DFT results

- monoclinic HfO2 (P21/c), S on O's site next to interstitial N: hybrid DFT (HSE06) (remark: S_O–N_i(+8) may not be converged; S_O–N_i can rearrange into a lower defect; S_O(+8) may not be converged; N_i can rearrange into a lower defect; a level of S_O–N_i may be missing) pairing energy for Fermi level at the host's own trapped hole's level (positive = bound) -3.27 eV
- HfSiO4 (No. 141), Ti-vacancy pair (Ti(Hf)–V(Hf)): PBE0 (remark: the host may rearrange around Ti_Hf–v_Hf(+1); the host may rearrange around v_Hf(+1)) pairing energy for Ti(Hf)^0 + V(Hf)^+1 -> (Ti(Hf)-V(Hf))^+1 (positive = bound) 0.68 eV